Computed values

r2SCAN+rVV10 with HSE06 band edges gives I-42d CdSnAs₂(100) with an I-42d ZnSnAs₂(100) overlayer, lattice match 2 (remark: not checked against measurements) a conduction band offset of the film with respect to the substrate of 0.45 eV.